First-principles data

Compound  Space group  Functional  Result
ScRhIr2B2  Cmmm, orthorhombic  r2SCAN  EFG Vzz (B) -0.07 ×10²¹ V/m²; highest ν_NQR(B) 0.040 MHz
Li4ZrIrO6  C2, monoclinic  HSE06  calculated Eg 1.50 eV